First-principles data

We ran DFT-PBEsol on tetragonal ordered MnGa₀.₂Al₀.₈ (#123) (remark: doubtful: the cell is unstable against strain in DFT) and found that its elastic tensor component C11 is 156.0 GPa, its elastic tensor component C12 is 184.7 GPa, its elastic tensor component C13 is 158.1 GPa, its elastic tensor component C33 is 202.3 GPa and its elastic tensor component C44 is 104.0 GPa.

We ran DFT-PBEsol on tetragonal NbPdAg (#107) (remark: doubtful: the cell is unstable against strain in DFT) and found that its elastic tensor component C11 is 180.3 GPa, its elastic tensor component C12 is 229.3 GPa, its elastic tensor component C13 is 148.6 GPa, its elastic tensor component C33 is 283.3 GPa and its elastic tensor component C44 is 88.01 GPa.